{"compound": "Sb2O2Se", "space_group": "Immm", "method": "DFT (PBEsol)", "unit cell volume (Z = 2) [Å³]": 205.4, "volume per atom [Å³]": 20.54}
{"compound": "α′-Ag3In", "space_group": "Pm-3m", "method": "DFT (PBEsol)", "cell volume V [Å³]": 70.85, "number of atoms in the cell": 4, "volume per atom [Å³]": 17.71}
{"compound": "Lu2C3N6", "space_group": "R-3c", "method": "r2SCAN meta-GGA", "unit cell volume (hexagonal axes) [Å³]": 1003, "number of atoms in the cell": 66, "volume per atom [Å³]": 15.19}
{"compound": "MnFe2Ga", "space_group": "Fm-3m", "method": "DFT (PBEsol)", "remark": "not the ground state", "cell volume [Å³]": 176.8, "number of atoms in the cell": 16}
{"compound": "Al2IClBr4", "space_group": "P1", "method": "r2SCAN+D3(BJ)", "unit cell volume [Å³]": 225.9, "number of atoms in the cell": 8, "volume per atom [Å³]": 28.24}
{"compound": "Ga4ScN5", "space_group": "P3m1", "method": "r2SCAN meta-GGA", "conventional cell volume [Å³]": 912.8, "number of formula units Z": 8, "volume per atom [Å³]": 11.41}
{"compound": "L10 VIr", "space_group": "P4/mmm", "method": "r2SCAN meta-GGA", "unit cell volume (2 atoms) [Å³]": 27.28}
{"compound": "ZnCd2F6", "space_group": "P-3m1", "method": "PET-MAD-S 1.6 (machine-learned potential)", "unit cell volume (9 atoms) [Å³]": 103.0}